DFT results

- GaBaSi (P6₃/mmc): r²SCAN elastic modulus c11 125 GPa, elastic modulus c12 27.0 GPa, elastic modulus c13 23.9 GPa, elastic modulus c33 92.5 GPa, elastic modulus c44 40.6 GPa
- Bi₅AuSr₈ (I4̄): r2SCAN+rVV10 elastic modulus c16 0.4 GPa
- Cu4Au5 (I4/mmm): r²SCAN elastic modulus c11 182 GPa, elastic modulus c12 143 GPa, elastic modulus c13 148 GPa, elastic modulus c33 167 GPa, elastic modulus c44 54.0 GPa, elastic modulus c66 28.9 GPa
- PdCuAsS₂ (Cmc2₁): r²SCAN elastic modulus c44 31.0 GPa, elastic modulus c55 37.2 GPa, elastic modulus c66 43.8 GPa